Computed values

Within DFT-PBE, Al₂TaNbO₈ in Cm, monoclinic is found to have a conventional cell volume of 290.3 Å³ and a number of atoms in the cell of 24.

Within rigid-ion Morse (force field), dicopper oxide in Pn3̄m, cubic is found to have a conventional cell volume (6 atoms) of 77.87 Å³ and a volume per atom of 12.98 Å³.